{"formula": "Ba2MgSe3", "sg": "Pnma", "xc": "r2SCAN+rVV10", "bulk modulus K [GPa]": 41}
{"formula": "tetragonal HfOSe", "sg": "P4/nmm", "case": "constrained to the HfOS lattice", "xc": "ωB97X", "calculated bandgap [eV]": 5.8}
{"formula": "Ca2Mn2VO8", "sg": "C2", "xc": "DFT-PBEsol", "calculated bandgap [eV]": 0.0}
{"formula": "monoclinic ZrSn2F8", "sg": "C2/m", "case": "ε_biax = -1.2% in the (001) plane", "xc": "rVV10", "unit-cell parameter a [angstrom]": 10.25, "b-axis length [angstrom]": 7.609, "length of lattice vector c [angstrom]": 5.053, "mass per unit volume [g/cm³]": 4.255, "avg. NN distance r_NN [angstrom]": 2.096, "minimum distance from Sn to its nearest neighbors [angstrom]": 2.206}